Simulation summary

| Formula | Space group | System | Method | Effective mass of electrons [m_e] |
|---|---|---|---|---|
| tetragonal LiBaZr2F11 | I4/m | - | r²SCAN | 47.00 |
| monoclinic elemental nitrogen | C2/m | at 0.5 GPa | HSE06+D3 | 1.98 |
| monoclinic Mg2CdTeSe2 | P2_1 | - | r²SCAN+D3(BJ)-ATM | 0.19 |
| trigonal NaMg2CoH8 | P-3m1 | - | r²SCAN | 0.72 |
| tetragonal RbGdTe4 | P4/nbm | - | r²SCAN+rVV10 | 0.71 |
| hexagonal K3Nb3O6(BO3)2 | P-62m | - | r²SCAN | 0.63 |
| monoclinic BiCrO4Cl | C2/m | - | r²SCAN | 3.50 |
| triclinic C6H18Cl3InO3S3 | P-1 | - | r²SCAN+rVV10 | 6.70 |